Simulation summary

r2SCAN meta-GGA predicts that YPdPtIn (P63mc) has an E_above_hull of 0.0 meV/atom, a crystal binding energy relative to isolated atoms of 5.07 eV per atom, a density of states at the Fermi energy of 0.58 per eV per atom, an unrenormalized Sommerfeld coefficient γ0 of 5.44 mJ/(mol K²), a crystal density of 10.39 g/cm^3 and a spin-orbit-corrected formation energy per atom of -0.976 eV per atom.

PBEsol+DMFT predicts that a slab cut parallel to the (10-10) plane of Y6MnSn2 (≈14-Å-thick layer with the outermost Sn substituted by Ge, indices in the ordered crystal's lattice basis) has a γel of 25.902 mJ/(mol K²).

r²SCAN+rVV10 predicts that Ba2SnBr (No. 12) has an E_above_hull of 70 meV/atom, a crystal binding energy relative to isolated atoms of 3.76 eV per atom, a density of states at the Fermi energy of 0.08 per eV per atom, an unrenormalized Sommerfeld coefficient γ0 of 0.72 mJ/(mol K²), a crystal density of 4.98 g/cm^3 and a spin-orbit-corrected formation energy per atom of -1.411 eV per atom.

r2SCAN meta-GGA gives Nb2RuZn3 (No. 194) an E_above_hull of 104 meV/atom, a crystal binding energy relative to isolated atoms of 4.10 eV per atom, a density of states at the Fermi energy of 0.73 per eV per atom, an unrenormalized Sommerfeld coefficient γ0 of 10.32 mJ/(mol K²) and a crystal density of 8.96 g/cm^3.